Calculated properties

carbon dioxide (P42/mnm, no. 136) / r2SCAN+rVV10 / formation energy -1.4 eV/atom